Simulation summary

According to PET-OMat-S (machine-learned potential), AlBN2 in #26 has a cell volume (8 atoms) of 65.47 Å³ and a volume per atom of 8.184 Å³.
At the B3LYP level, AcBa13LaO42Sn13 in #1 shows a cell volume of 1044 Å³, a number of formula units Z of 1 and a volume per atom of 14.92 Å³.
According to LDA, Pt7Zr in #225 has a unit cell volume (32 atoms) of 490.2 Å³.
At the r²SCAN level, BO6Sc3 in #62 shows a unit cell volume (Z = 4) of 433.2 Å³ and a volume per atom of 10.83 Å³.
According to MACE-MPA-0 (machine-learned potential), Fe5Co2Ni3 in P4/mmm has a volume of the conventional unit cell (10 atoms) of 115.0 Å³.
At the WC level, rock salt CsH in #225 shows a cell volume of 246.2 Å³, a number of atoms in the cell of 8 and a volume per atom of 30.78 Å³.
According to PBEsol, AgAl6Cu2 in #10 has a volume of the unit cell of 153.2 Å³, a number of formula units Z of 1 and a volume per atom of 17.02 Å³.
At the HSE06+D3 level, HgSb2 in #166 shows a volume of the unit cell (hexagonal axes) of 261.9 Å³, a number of atoms in the cell of 9 and a volume per atom of 29.10 Å³.
At the PET-OMat-S (machine-learned potential) level, CrF3MoN3 in #8 shows a volume of the unit cell of 243.8 Å³ and a number of atoms in the cell of 16.
According to r2SCAN+U, CoLi3Ni2O6 in #12 has a volume of the conventional unit cell (24 atoms) of 201.6 Å³.
At the r2SCAN+rVV10 level, SbTe3Ti3 in #176 shows a unit-cell volume of 372.7 Å³ and a number of formula units Z of 2.
At the PBE level, Cs2NaI3 in P-3m1 shows a unit cell volume of 309.0 Å³, a number of atoms in the cell of 6 and a volume per atom of 51.50 Å³.
According to PBE, LaNbO8ScTa in #82 has a unit cell volume (Z = 2) of 307.0 Å³ and a volume per atom of 12.79 Å³.
At the rSCAN level, Au3CaSc2 in #123 shows a unit cell volume (Z = 1) of 124.3 Å³.
According to PBE+D3(BJ), ZrPtS4 in P2/m has a volume of the unit cell of 118.1 Å³, a number of atoms in the cell of 6 and a volume per atom of 19.68 Å³.
According to r²SCAN, BaGa3O7Y in #35 has a unit-cell volume (48 atoms) of 690.2 Å³.
According to r²SCAN, Mn3S6Tl in #164 has a conventional cell volume of 198.3 Å³, a number of atoms in the cell of 10 and a volume per atom of 19.83 Å³.
According to SevenNet-0 (machine-learned potential), FHoO in #166 has a volume of the conventional unit cell (hexagonal axes, 18 atoms) of 237.5 Å³.
According to AM05, Al3HgLa in #107 has a unit cell volume of 212.3 Å³, a number of formula units Z of 2 and a volume per atom of 21.23 Å³.
At the PBE+D3(BJ) level, Mo2WSe3Te3 in Cm shows a volume of the conventional unit cell (Z = 2) of 393.1 Å³.
At the r2SCAN+U level, Fe2Li3O6 in #43 shows a cell volume V of 800.8 Å³ and a number of formula units Z of 8.
At the r²SCAN level, In7LaNi5 in #44 shows a unit cell volume of 467.5 Å³ and a number of atoms in the cell of 26.
According to r²SCAN, BCr5S8 in #216 has a unit cell volume of 935.2 Å³, a number of formula units Z of 4 and a volume per atom of 16.70 Å³.
According to PET-OMAD-S (machine-learned potential), Al5AsSb4 in #8 has a unit-cell volume of 556.8 Å³ and a number of formula units Z of 2.
At the r²SCAN level, Cr3Mn in #123 shows a volume of the conventional unit cell of 54.00 Å³ and a number of formula units Z of 1.
At the PET-MAD-S 1.6 (machine-learned potential) level, Ag2HgSiTe4 in #121 shows a cell volume of 507.0 Å³ and a number of formula units Z of 2.
At the PBEsol level, Hf2N2Se in #164 shows a unit cell volume (Z = 1) of 73.05 Å³ and a volume per atom of 14.61 Å³.
At the r²SCAN level, Cu3Hf3NiW2 in #107 shows a unit cell volume (18 atoms) of 279.2 Å³ and a volume per atom of 15.51 Å³.
According to r²SCAN, Al4RuTi3 in #123 has a volume of the unit cell of 122.9 Å³ and a number of formula units Z of 1.
According to PET-OMat-S (machine-learned potential), Ga2Se3TeZn in #5 has a unit cell volume (Z = 4) of 749.4 Å³ and a volume per atom of 26.76 Å³.
At the r²SCAN level, B2Fe2Lu in #139 shows a conventional cell volume of 110.0 Å³, a number of formula units Z of 2 and a volume per atom of 11.00 Å³.
According to PBEsol, InMgPtSc in #216 has a cell volume V (16 atoms) of 286.1 Å³.